Within DFT (r2SCAN), HoScO3 (Pnma) is found to have an elastic constant (C11) of 366 GPa, an elastic constant (C12) of 131 GPa, an elastic constant (C13) of 131 GPa, an elastic constant (C22) of 235 GPa, an elastic constant (C23) of 118 GPa and an elastic constant (C33) of 311 GPa. Within DFT (r2SCAN), Cu2Au2Ga (C2/c) is found to have a unscreened plasma energy of free electrons of 6.67 eV, a least unscreened plasma energy over polarisations of 6.12 eV, a lowest plasmon of 12.58 eV, a plasmonic quality −ε1/ε2 at 633 nm of 1.5, a sunlight absorbed by an opaque piece of 25 % and a daylight through a 10 nm film of 35 %. rhombohedral Pd₃Sr (R-3m, No. 166) was studied in DFT (r2SCAN), where its states at the Fermi level equals 0.82 per eV per atom. orthorhombic Cd₂SbAs (Pca2₁, No. 29) (temperature: 600, bands: hse06, carriers: electrons, doping: 19) was studied in phonons at Γ and the response to a field (r2SCAN+rVV10), where its static permittivity, as AMSET was given it equals 29.1 and its polar phonon's effective energy equals 11 meV. Within DFT (r2SCAN), Ba2ZnSi2O7 (C2/c) is found to have an electron Frohlich coupling of 2.55, an electron polaron binding of 130 meV, an electron polaron mass of 0.72 m_e, a hole Frohlich coupling of 7.00 and a mean longitudinal polar phonon of 49 meV. monoclinic Co₃La₂BaO₉ (Cm, No. 8) was studied in r2SCAN+U, where its states at the Fermi level equals 0.070 per eV per atom. Within DFT (r2SCAN), BaLaMg2Sn2 (P-3m1) is found to have a field gradient Vzz (Sn) of 0.27 ×10²¹ V/m² and a field gradient's asymmetry (Sn) of 0.00. Within r2SCAN + SOC, p-type conduction in monoclinic Ga₂CuAgTe₂Se₂ (C2, No. 5) (remark: The undoped crystal's own electrons and holes change the coefficient by 10 μV/K or more up to 10¹⁸ per cm³ at 600 K and up to 10¹⁹ at 900 K, and the second set's often at heavier doping and lower temperature too. Those values, of which some even have their sign reversed, hang on the gap, and on giving electrons and holes the same relaxation time. r2SCAN usually makes a gap too narrow. HSE06 gives these bands a gap of 1.07 eV) is found to have a Seebeck coefficient at 300 K (doping 1e+18 per cm³) of 440 μV/K, a Seebeck coefficient at 300 K (doping 1e+19 per cm³) of 258 μV/K, a Seebeck coefficient at 300 K (doping 1e+20 per cm³) of 122 μV/K and a Seebeck coefficient at 300 K (doping 1e+21 per cm³) of 50 μV/K. ScPdGe (P-62m) was studied in AM05, where its volume equals 16.7 Å³ per atom. orthorhombic Ni₂Ti (Cmcm, No. 63) (+2% [010] uniaxial strain) was studied in vdW-DF3-opt2, where its calculated band gap equals 0.00 eV. Within DFT (PBEsol), trigonal AgAlTe₂ (silver aluminum telluride) (P3m1, No. 156) is found to have a lowest optical phonon at the zone centre (negative if imaginary) of 56.35 cm⁻¹. Within DFT (r2SCAN), VNiSi2 (Pnma) is found to have a formation energy of -0.47 eV per atom.